DFT results

[r2SCAN meta-GGA] trigonal BaMg₂O₃ in P3̄m1: shear modulus G = 60 GPa, Young's modulus (Y) = 153 GPa
[r2SCAN meta-GGA] monoclinic Ta₂Mo₉ in C2/m: shear modulus G = 119 GPa, Young's modulus (Y) = 311 GPa, ν = 0.30, D_calc = 11.6 g/cc, bulk modulus B = 262 GPa, A^U = 0.26
[r2SCAN meta-GGA] trigonal KBa₂Nb₃O₉ in P3̄m1: shear modulus G = 110 GPa, Young's modulus (Y) = 276 GPa
[r2SCAN meta-GGA] orthorhombic Cr₂Rh₃Pt₃ in Pmmm: shear modulus G = 128 GPa, Young's modulus (Y) = 325 GPa, ν = 0.27, D_calc = 14.6 g/cc, bulk modulus B = 232 GPa, A^U = 0.29
[r2SCAN meta-GGA] hexagonal ordered Sc₁.₅In₀.₅N in P6₃/mmc: shear modulus G = 93 GPa, Young's modulus (Y) = 225 GPa
[r2SCAN meta-GGA] orthorhombic Cr₃Mo₂O₁₂ in Pbcn: shear modulus G = 44 GPa, Young's modulus (Y) = 107 GPa
[DFT (PBEsol)] hexagonal Co₃Rh₅ in P6₃/mmc: shear modulus G = 132 GPa, Young's modulus (Y) = 338 GPa
[r2SCAN meta-GGA] tetragonal Ca₂ZnGe₂O₇ in P4̄2₁m: shear modulus G = 18.3 GPa, Young's modulus (Y) = 51.4 GPa, ν = 0.40, D_calc = 4.10 g/cc, bulk modulus B = 88.3 GPa, A^U = 7.1